Computed values

Q: What does r2SCAN give for CaMgMnN2 in P-3m1, No. 164?
A: The magnetic moment per atom is 0.0 μB/atom.

Q: What does HSE06 give for LiRaAgAs2 in I-4m2, No. 119?
A: The calculated Eg is 0.0 eV.

Q: What does r2SCAN+DMFT at 600 K with a fixed double counting give for hexagonal nickel(II) sulfide (double counting: fixed, bands: r2scan, kelvin: 600)?
A: The spectral weight on magnetic ions normalised to the total at the poorer edge of the DMFT energy gap, assigned 0 if there is no gap or a broad band sets it is 0.00 %.

Task: estimate the r2SCAN result for MgBeSn2P4 in I-4, No. 82.
Answer: ΔE_hull 30 meV per atom, cohesive energy 3.52 eV per atom, theoretical density 3.67 g/cc and formation energy E_f calculated with spin–orbit coupling (SOC) -0.326 eV per atom

Q: What does r2SCAN+rVV10 give for HfZrSn2S8 in C2/m, No. 12 (remark: doubtful: it includes the strain energy of another functional's geometry)?
A: The ZrSnS4–HfSnS4 mixing energy (P2/m endmembers as reference) is 0.235 meV per atom.

Q: What does r2SCAN give for the (110) surface of HgGaAlGeAs4 in Pc?
A: The surface energy per unit area is 0.5 J/m^2.

Task: estimate the optPBE-vdW result for Sc4ZrNi5 in P4/mmm, No. 123.
Answer: calculated Eg 0.0 eV

Q: What does r2SCAN+rVV10 give for Pm-3m CsPbCl3(100) on Fd-3m CoAl2O4(100)?
A: The shortest interatomic distance across the interface is 2.22 Å and the interface dipole is -1.83 eV.

Q: What does LDA give for TiNiAl2 in P4/mmm, No. 123?
A: The formation energy is -0.5 eV per atom.

Q: What does r2SCAN give for Mg2SeS in P-4m2, No. 115 (at 300 K)?
A: The cutoff frequency for 50% of the phonon heat transport in 100 nm grains is 79 1/cm and the cutoff frequency for 90% of the phonon heat transport in 100 nm grains is 160 1/cm.

Task: estimate the r2SCAN+SOC result for a neutral Sc-on-Au antisite in ScAu4Zn3 in P4/mmm (32-atom cell).
Answer: average DOS within approximately ±0.4 eV of the Fermi level 0.367 states/eV per atom

Q: What does r2SCAN give for CoRh2Se4 in C2/m, No. 12?
A: The formation energy is -0.4 eV per atom.